Formula & Symmetry & Theory & Result \\
\hline
IrMgSr & Pnma, #62 & r2SCAN meta-GGA & Mg quadrupolar coupling constant CQ (absolute value) 1.34 MHz; highest zero-field quadrupole resonance frequency of the Mg nuclei 0.368 MHz \\
AlPt8Pd2 & Immm, #71 & r2SCAN meta-GGA & Al quadrupolar coupling constant CQ (absolute value) 0.912 MHz; highest zero-field quadrupole resonance frequency of the Al nuclei 0.267 MHz \\
WC-type NbN & - & r2SCAN meta-GGA & N quadrupolar coupling constant CQ (absolute value) 0.108 MHz; highest zero-field quadrupole resonance frequency of the N nuclei 0.081 MHz \\
Na2Mn(CO3)2 & R-3 & r2SCAN+U & O quadrupolar coupling constant CQ (absolute value) 7.81 MHz; highest zero-field quadrupole resonance frequency of the O nuclei 2.07 MHz \\
AlZnMg & Imma, #74 & r2SCAN meta-GGA & Zn quadrupolar coupling constant CQ (absolute value) 3.53 MHz; highest zero-field quadrupole resonance frequency of the Zn nuclei 1.02 MHz; principal EFG component Vzz at the Al site 0.16 ×10²¹ V/m²; EFG asymmetry (Al) 0.39; Al quadrupolar coupling constant CQ (absolute value) 0.574 MHz; highest zero-field quadrupole resonance frequency of the Al nuclei 0.167 MHz \\
Ru2NiSrO8 & C2/m, #12 & r2SCAN+U & Ni quadrupolar coupling constant CQ (absolute value) 9.49 MHz; highest zero-field quadrupole resonance frequency of the Ni nuclei 4.75 MHz; principal EFG component Vzz at the Ru site 4.77 ×10²¹ V/m²; EFG asymmetry (Ru) 0.20; Ru quadrupolar coupling constant CQ (absolute value) 53.1 MHz; highest zero-field quadrupole resonance frequency of the Ru nuclei 15.8 MHz \\
Zn2NiV & P4mm, #99 & r2SCAN meta-GGA & Ni quadrupolar coupling constant CQ (absolute value) 1.97 MHz; highest zero-field quadrupole resonance frequency of the Ni nuclei 0.985 MHz \\
CuC4N2H4Cl2 & C2/m, #12 & r2SCAN+rVV10 & H quadrupolar coupling constant CQ (absolute value) 0.193 MHz; highest zero-field quadrupole resonance frequency of the H nuclei 0.148 MHz; principal EFG component Vzz at the Cl site 11.9 ×10²¹ V/m²; EFG asymmetry (Cl) 0.44; Cl quadrupolar coupling constant CQ (absolute value) 23.6 MHz; highest zero-field quadrupole resonance frequency of the Cl nuclei 12.2 MHz \\